Computed values

r2SCAN meta-GGA run on ScNiPt6 (P4/mmm) finished: theoretical electronic band gap = 0.00 eV
r2SCAN meta-GGA run on Ag5Ba12Mg (No. 71) finished: mean Bader charge on barium atoms = 0.78 e, mean Bader charge on magnesium atoms = -1.67 e, mean Bader charge on silver atoms = -1.45 e